orthorhombic NiRh$_3$Zn$_2$ (space group Cmmm)
functional: r2SCAN
convex hull distance ΔE$_{hull}$: 29 meV per atom
energy of cohesion: 4.25 eV per atom
DOS at E$_F$: 0.49 per eV per atom
bare Sommerfeld coefficient: 7.02 mJ/(mol K²)
theoretical density: 10.56 g cm⁻³

triclinic Nb$_3$Ir$_2$Se$_{10}$ (space group P-1)
functional: r²SCAN+rVV10
convex hull distance ΔE$_{hull}$: 102 meV per atom
energy of cohesion: 4.87 eV per atom
DOS at E$_F$: 0.30 per eV per atom
bare Sommerfeld coefficient: 10.5 mJ/(mol K²)
theoretical density: 7.29 g cm⁻³
formation energy per atom including spin-orbit coupling: -0.703 eV per atom

cubic Ni$_2$AlO$_4$ (space group Fd-3m)
functional: r2SCAN
convex hull distance ΔE$_{hull}$: 57 meV per atom
energy of cohesion: 5.33 eV per atom
DOS at E$_F$: 0.52 per eV per atom
bare Sommerfeld coefficient: 8.54 mJ/(mol K²)
theoretical density: 5.23 g cm⁻³

monoclinic Y$_3$Zn$_4$Ga$_2$ (space group C2/m)
functional: r2SCAN
convex hull distance ΔE$_{hull}$: 19 meV per atom
energy of cohesion: 3.24 eV per atom
DOS at E$_F$: 0.57 per eV per atom
bare Sommerfeld coefficient: 11.97 mJ/(mol K²)
theoretical density: 6.14 g cm⁻³

orthorhombic HfSnO$_4$ (space group Cmmm)
functional: r²SCAN, harmonic, at constant volume
C$_V$(298 K) from r2SCAN harmonic phonons: 112.8 J/(mol K)

cubic YScRuRh (space group F-43m)
functional: r2SCAN
convex hull distance ΔE$_{hull}$: 40 meV per atom
energy of cohesion: 5.66 eV per atom
DOS at E$_F$: 0.46 per eV per atom
bare Sommerfeld coefficient: 4.32 mJ/(mol K²)
theoretical density: 7.80 g cm⁻³

tetragonal BaNiGe$_3$ (space group I4mm)
functional: PBEsol+DMFT
electronic heat capacity coefficient: 4.820 mJ/(mol K²)

Ag4Zn7Ga (space group P-3m1)
functional: r2SCAN
convex hull distance ΔE$_{hull}$: 55 meV per atom
energy of cohesion: 2.04 eV per atom
DOS at E$_F$: 0.27 per eV per atom
bare Sommerfeld coefficient: 7.8 mJ/(mol K²)
theoretical density: 8.55 g cm⁻³

Mo3Te2S4 (space group P3m1)
functional: r²SCAN+rVV10
convex hull distance ΔE$_{hull}$: 84 meV per atom
energy of cohesion: 4.60 eV per atom
DOS at E$_F$: 0.09 per eV per atom
bare Sommerfeld coefficient: 1.80 mJ/(mol K²)
theoretical density: 5.91 g cm⁻³
formation energy per atom including spin-orbit coupling: -0.675 eV per atom

tetragonal Y$_3$C$_4$ (space group P4/mnc)
functional: r2SCAN
heat capacity C$_v$ at 50 K: 21.7 J/(mol K)
heat capacity C$_v$ at 100 K: 62.3 J/(mol K)
heat capacity C$_v$ at 200 K: 110.6 J/(mol K)
heat capacity C$_v$ at 298 K: 133.7 J/(mol K)
heat capacity C$_v$ at 600 K: 158.2 J/(mol K)
heat capacity C$_v$ at 1000 K: 167.3 J/(mol K)

tetragonal Y$_5$Cu$_2$Bi (space group I4/mcm)
functional: r2SCAN
convex hull distance ΔE$_{hull}$: 2 meV per atom
energy of cohesion: 4.25 eV per atom
DOS at E$_F$: 0.95 per eV per atom
bare Sommerfeld coefficient: 17.92 mJ/(mol K²)
theoretical density: 6.26 g cm⁻³
formation energy per atom including spin-orbit coupling: -0.400 eV per atom

tetragonal SrNi$_4$B$_4$ (space group P4$_2$/n)
functional: r2SCAN
convex hull distance ΔE$_{hull}$: 112 meV per atom
energy of cohesion: 5.30 eV per atom
DOS at E$_F$: 0.39 per eV per atom
bare Sommerfeld coefficient: 8.28 mJ/(mol K²)
theoretical density: 6.23 g cm⁻³

cubic BaPtSn (space group P2$_1$3)
functional: r2SCAN
convex hull distance ΔE$_{hull}$: 0.0 meV per atom
energy of cohesion: 4.62 eV per atom
DOS at E$_F$: 0.20 per eV per atom
bare Sommerfeld coefficient: 1.41 mJ/(mol K²)
theoretical density: 8.20 g cm⁻³
formation energy per atom including spin-orbit coupling: -0.938 eV per atom

Ba3SrSb2 (space group Immm)
functional: r²SCAN+rVV10
convex hull distance ΔE$_{hull}$: 31 meV per atom
energy of cohesion: 3.46 eV per atom
DOS at E$_F$: 0.52 per eV per atom
bare Sommerfeld coefficient: 7.38 mJ/(mol K²)
theoretical density: 4.93 g cm⁻³
formation energy per atom including spin-orbit coupling: -1.093 eV per atom

trigonal Sr$_2$CaS$_3$ (space group P-3m1)
functional: PET-OMAD-S (machine-learned potential)
entropy (298.15 K): 195.18 J/(mol K)

non-crystalline Si$_{91}$O$_9$ (ρ = 2.335 g/cm³)
functional: r²SCAN+rVV10
remark: a learned potential made the glass
vibrational entropy at room temperature: 2.42 k_B per atom
zero-point energy: 63.1 meV per atom

Ni2CoAuSe8 (space group C2/m)
functional: PBEsol+DMFT
electronic heat capacity coefficient: 14.62 mJ/(mol K²)

cubic NiPtCuSn (space group F-43m)
functional: r2SCAN
convex hull distance ΔE$_{hull}$: 114 meV per atom
energy of cohesion: 4.56 eV per atom
DOS at E$_F$: 0.47 per eV per atom
bare Sommerfeld coefficient: 4.40 mJ/(mol K²)
theoretical density: 12.52 g cm⁻³
formation energy per atom including spin-orbit coupling: -0.173 eV per atom

rhombohedral Sr$_3$Pt$_7$Ag$_2$ (space group R-3m)
functional: r2SCAN
convex hull distance ΔE$_{hull}$: 13 meV per atom
energy of cohesion: 4.96 eV per atom
DOS at E$_F$: 0.50 per eV per atom
bare Sommerfeld coefficient: 14.2 mJ/(mol K²)
theoretical density: 12.93 g cm⁻³
formation energy per atom including spin-orbit coupling: -0.692 eV per atom

hexagonal AgNiS$_2$ (space group P6$_3$/mmc)
functional: PBEsol+DMFT
electronic heat capacity coefficient: 7.256 mJ/(mol K²)

amorphous Zn42Ge30W20In8 oxide
functional: r²SCAN+rVV10
remark: a learned potential made the glass
vibrational entropy at room temperature: 2.59 k_B per atom
zero-point energy: 70.0 meV per atom

tetragonal Ba$_2$CrMoO$_6$ (space group I4/mmm)
functional: r²SCAN+U
heat capacity C$_v$ at 50 K: 29 J/(mol K)
heat capacity C$_v$ at 100 K: 85 J/(mol K)
heat capacity C$_v$ at 200 K: 164 J/(mol K)
heat capacity C$_v$ at 298 K: 201 J/(mol K)
heat capacity C$_v$ at 600 K: 235 J/(mol K)
heat capacity C$_v$ at 1000 K: 244 J/(mol K)

Sn$_{6}$Fe$_{6}$Dy (space group No. 63)
functional: r2SCAN
convex hull distance ΔE$_{hull}$: 67 meV per atom
DOS at E$_F$: 0.36 per eV per atom
bare Sommerfeld coefficient: 11.0 mJ/(mol K²)
theoretical density: 8.85 g cm⁻³
net moment of the non-4f electrons: 0.00 μB per formula unit

non-crystalline As$_{33}$Se$_{43}$S$_{24}$
functional: r²SCAN+rVV10
remark: a learned potential made the glass
vibrational entropy at room temperature: 4.74 k_B per atom
zero-point energy: 30.2 meV per atom